Calculated properties

Within r²SCAN, LiSc3Al2 (Fd-3m) (remark: the magnetic order is undecided) is found to have a magnetic moment of 0.7 μB per formula unit.